First-principles data

1. N2SiTi4 (Cmcm): r²SCAN cell volume V 338.3 Å³, number of formula units Z 4
2. anatase-type ZrO2 (I41/amd): r²SCAN cell volume V (12 atoms) 172.6 Å³
3. AlN3SiZn (P21): HSEsol cell volume V (12 atoms) 122.1 Å³
4. GeRh4TiZn2 (P4/mmm): r²SCAN cell volume V (Z = 1) 108.8 Å³
5. Sb2Th (P4/nmm): BLYP cell volume V (6 atoms) 192.0 Å³
6. CdF9K3Li2 (P-3m1): r²SCAN cell volume V 201.9 Å³, number of formula units Z 1, volume per atom 13.46 Å³
7. scheelite-type O4VY: r²SCAN cell volume V 283.2 Å³, number of atoms in the cell 24
8. CoH3Na (Pm-3m): GGA-PBE cell volume V 38.15 Å³, number of atoms in the cell 5
9. Pb4Se5Sr2Te (C2): HSE cell volume V (24 atoms) 740.9 Å³
10. GaInSe3 (Cmc21): r2SCAN+D3(BJ) cell volume V 512.5 Å³, number of formula units Z 4
11. AlF6LiYb (P-31c): PBE0 cell volume V (18 atoms) 220.1 Å³, volume per atom 12.23 Å³
12. Ta2GaC MAX phase (P63/mmc): AM05 cell volume V 111.9 Å³, number of formula units Z 2, volume per atom 13.98 Å³
13. AgFe (R-3m): MACE-MPA-0 (machine-learned potential) cell volume V (hexagonal axes) 90.69 Å³, number of atoms in the cell 6
14. Ca4Mg (I4/m): GGA-PBEsol cell volume V (10 atoms) 367.5 Å³, volume per atom 36.75 Å³
15. CoGe2RhV2 (Pmn21): GGA-PBEsol cell volume V (Z = 2) 159.1 Å³, volume per atom 13.26 Å³
16. PtS2Se2Sn (P3m1): PBE+D3(BJ) cell volume V 127.7 Å³, number of atoms in the cell 6
17. Ge2O6Zr (P-31m): LDA cell volume V 91.94 Å³, number of atoms in the cell 9, volume per atom 10.22 Å³
18. SiO2 (Pna21): rigid-ion Morse (force field) (remark: doubtful) cell volume V 181.5 Å³, number of formula units Z 4
19. Fe7SnN2 (P4/mmm): GGA-PBE cell volume V 110.4 Å³, number of atoms in the cell 10
20. Pd7AuSe2 (I4/mmm): r²SCAN cell volume V 335.0 Å³, number of atoms in the cell 20, volume per atom 16.75 Å³
21. La3NPBi (P21/m): GGA-PBEsol cell volume V (Z = 2) 357.2 Å³
22. Ca3NaS3Si (Pban): r²SCAN cell volume V 1477 Å³, number of atoms in the cell 64, volume per atom 23.08 Å³
23. Y2Ni12As7 (P-6): r2SCAN+rVV10 cell volume V (21 atoms) 281.8 Å³, volume per atom 13.42 Å³
24. NTiW2 (P4/nmm): MACE-MPA-0 (machine-learned potential) cell volume V (8 atoms) 103.5 Å³, volume per atom 12.94 Å³
25. AsGeInSe (R3m): HSE06+D3 cell volume V (hexagonal axes) 305.0 Å³, number of atoms in the cell 12
26. CsF6Os (R-3m): GGA-PBEsol cell volume V (hexagonal axes, Z = 3) 451.8 Å³
27. La2Co4Si3Ge (Amm2): r²SCAN cell volume V 325.6 Å³, number of formula units Z 2, volume per atom 16.28 Å³
28. GaN4SbZn2 (I-4): r²SCAN cell volume V (Z = 2) 199.8 Å³
29. Ca2MgSi2O7 (P-421m): revTPSS cell volume V 308.9 Å³, number of formula units Z 2
30. BaMnO4 (I41/a): r2SCAN+U cell volume V 373.0 Å³, number of formula units Z 4
31. Li2MgIn2 (P4/mbm): r²SCAN cell volume V 209.1 Å³, number of atoms in the cell 10
32. AuBaLiSe2 (Cmme): r2SCAN+rVV10 cell volume V (20 atoms) 495.6 Å³